Formula  Space group  Case  Functional  Remark  Result
CsSnSb  P63mc  -  PBEsol  -  ΔE_f -0.35 eV atom⁻¹
Ir3Pd  I4/mmm  -  r²SCAN  -  Re(ε) at 633 nm -28; imaginary part of the dielectric constant at a wavelength of 633 nm 35
Cmce CoGe2(110) on P42/mbc PdSe(001)  -  -  r²SCAN+rVV10  this method failed a lab check: work of separation  W_sep 1.98 J/m2
monoclinic S1 Se7 Sn3 Ta1  Pm, monoclinic  atomically thin sheet, 1 layer  r²SCAN  -  calculated electronic band gap 0.00 eV